Computed values

crystal  symmetry  functional  result
BeZn2S3  Imm2  optPBE-vdW  cell volume V (Z = 2) 219.8 Å³; volume per atom 18.32 Å³
ZnMnSe$_2$  P$\bar{4}$m2  HSE06  unit cell volume 97.84 Å³; number of atoms in the cell 4